Simulation summary

At the Boltzmann equation in PET-MAD, on a structure that the potential relaxed and DFT didn't level, stannite-type CuZn2GaS4 (temperature: 300) shows a mean phonon thermal conductivity κph at 300 K from the Peierls-Boltzmann equation with a learned interatomic potential of 11.90 W/m·K, a maximum directional lattice thermal conductivity κ_lat at T = 300 K (BTE with MLIP force constants) of 11.93 W/m·K, a lowest directional lattice thermal conductivity at 300 K from the Boltzmann transport equation with a machine-learning interatomic potential of 11.83 W/m·K, a κL,max/κL,min at 300 K (MLIP, BTE) of 1.01, a Tr(κL)/3 of the isotope-pure crystal at 300 K from the phonon Boltzmann equation with an ML interatomic potential of 12.06 W/m·K and a mean ratio of phonon linewidth to phonon frequency at 300 K from the Boltzmann equation with MLIP force constants of 2.5 %. At the Boltzmann equation in PET-MAD, on a structure that the potential relaxed and DFT didn't level, ZnTiO3 (R3c) (temperature: 300, grain: 20) shows a mean phonon thermal conductivity κph at 300 K from the Peierls-Boltzmann equation with a learned interatomic potential of 5.07 W/m·K, a maximum directional lattice thermal conductivity κ_lat at T = 300 K (BTE with MLIP force constants) of 5.48 W/m·K, a lowest directional lattice thermal conductivity at 300 K from the Boltzmann transport equation with a machine-learning interatomic potential of 4.86 W/m·K, a κL,max/κL,min at 300 K (MLIP, BTE) of 1.13, a Tr(κL)/3 of the isotope-pure crystal at 300 K from the phonon Boltzmann equation with an ML interatomic potential of 5.11 W/m·K and a mean ratio of phonon linewidth to phonon frequency at 300 K from the Boltzmann equation with MLIP force constants of 3.5 %. At the Boltzmann equation in PET-MAD, on a structure that the potential relaxed and DFT didn't level, orthorhombic GeRuTe (Pmn21) (temperature: 300) shows a mean phonon thermal conductivity κph at 300 K from the Peierls-Boltzmann equation with a learned interatomic potential of 15.37 W/m·K, a maximum directional lattice thermal conductivity κ_lat at T = 300 K (BTE with MLIP force constants) of 17.08 W/m·K, a lowest directional lattice thermal conductivity at 300 K from the Boltzmann transport equation with a machine-learning interatomic potential of 14.01 W/m·K, a κL,max/κL,min at 300 K (MLIP, BTE) of 1.22, a Tr(κL)/3 of the isotope-pure crystal at 300 K from the phonon Boltzmann equation with an ML interatomic potential of 17.11 W/m·K and a mean ratio of phonon linewidth to phonon frequency at 300 K from the Boltzmann equation with MLIP force constants of 0.5 %. At the Boltzmann equation in PET-MAD, on a structure that the potential relaxed and DFT didn't level, cubic CaRh2O4 (Fd-3m) (temperature: 300, grain: 20) shows a mean phonon thermal conductivity κph at 300 K from the Peierls-Boltzmann equation with a learned interatomic potential of 18.01 W/m·K, a maximum directional lattice thermal conductivity κ_lat at T = 300 K (BTE with MLIP force constants) of 18.01 W/m·K, a lowest directional lattice thermal conductivity at 300 K from the Boltzmann transport equation with a machine-learning interatomic potential of 18.01 W/m·K, a κL,max/κL,min at 300 K (MLIP, BTE) of 1.00, a Tr(κL)/3 of the isotope-pure crystal at 300 K from the phonon Boltzmann equation with an ML interatomic potential of 18.13 W/m·K and a mean ratio of phonon linewidth to phonon frequency at 300 K from the Boltzmann equation with MLIP force constants of 0.7 %.